Calculated properties

* HfMoN (P3m1): PET-OMAD-S (machine-learned potential) volume of the conventional unit cell (3 atoms) 40.07 Å³
* palladium ruthenium telluride Pd5RuTe4 (C2, No. 5): r²SCAN volume of the conventional unit cell 425.6 Å³, number of atoms in the cell 20
* intermetallic La2Lu4CuAg (I4mm, No. 107): PBEsol volume of the conventional unit cell (Z = 2) 417.0 Å³, volume per atom 26.06 Å³
* sodium bismuth chloride NaBiCl6 (R-3m, No. 166): PBEsol volume of the conventional unit cell (hexagonal axes) 778.3 Å³, number of atoms in the cell 24
* barium calcium silicide BaCaSi4 (I-4m2, No. 119): LDA volume of the conventional unit cell 262.0 Å³, number of atoms in the cell 12
* actinium bismuth oxide Ac2BiO2 (I4/mmm, No. 139): r²SCAN volume of the conventional unit cell 261.0 Å³, number of atoms in the cell 10
* intermetallic Ni6CuAgGa4 (I4/mmm, No. 139): PET-OMat-S (machine-learned potential) (remark: doubtful: it relaxed to a cell whose proportions differ from the given one's by over 8%) volume of the conventional unit cell 299.7 Å³, number of atoms in the cell 24
* Fr2KBiH2F4 (I4/mmm, No. 139): HSE06 volume of the conventional unit cell 461.6 Å³, number of formula units Z 2, volume per atom 23.08 Å³
* intermetallic VIr2Ga (Fm-3m, No. 225): r²SCAN volume of the conventional unit cell 224.9 Å³, number of formula units Z 4
* BaGa2Br8 (P2/c): r2SCAN+rVV10 volume of the conventional unit cell (Z = 2) 764.5 Å³
* Y2ZrN2S2 (I4/mcm, No. 140): r2SCAN+rVV10 volume of the conventional unit cell 605.4 Å³, number of atoms in the cell 28
* Rh (Fm-3m): GFN1-xTB (tight binding) volume of the conventional unit cell 56.92 Å³, number of atoms in the cell 4
* intermetallic CaMgAu5 (I-4m2, No. 119): HSE12s volume of the conventional unit cell 275.6 Å³, number of atoms in the cell 14
* CoTaO4 (P2/c): r2SCAN+U volume of the conventional unit cell (Z = 2) 120.5 Å³
* gold chromium sulfide AuCrS2 (R3m, No. 160): MACE-MPA-0 (machine-learned potential) volume of the conventional unit cell (hexagonal axes, 12 atoms) 222.3 Å³
* yttrium copper manganese germanide YCuMnGe2 (I-4m2, No. 119): r²SCAN volume of the conventional unit cell (Z = 2) 174.4 Å³, volume per atom 17.44 Å³